Calculated properties

Y$_5$Sn$_3$ (P6$_3$/mcm, No. 193) / MS2 / unit-cell volume (16 atoms) 471.2 Å³
Mg3SeTe2 (I-4m2) / DFT-PBEsol (remark: doubtful) / conventional cell volume (12 atoms) 369.7 Å³